First-principles data

Within r2SCAN, Co3Ni2Pd (space group C2/m) is found to have a total magnetic moment per formula unit of 7.41 μB.
Sn2Ag3Ge3P6 (space group No. 217) was studied in r2SCAN, where its magnetic moment per formula unit equals 0.00 μB.
cubic Laves phase Co2Ta was studied in PBEsol+SOC, where its total spin moment per formula unit equals 0.67 μB.
Nb2CuO6 (space group No. 12) was studied in LDA (remark: not the ground state), where its magnetic moment equals 1.00 μB per formula unit.
Pt4Co2Cu2Fe (space group No. 8) was studied in LDA (remark: another spin order may be lower), where its magnetic moment equals 7.75 μB/formula unit.
AuY8P3S4 (space group No. 166) was studied in r2SCAN, where its magnetic moment per formula unit equals 0.00 μB.
Within r2SCAN+rVV10, LiAg2NpCl8 (space group P2/m) is found to have a magnetic moment of 2.00 μB/formula unit.
Within r2SCAN, Ti2O3F2 (space group No. 141) is found to have a net moment per formula unit of 0.00 μB.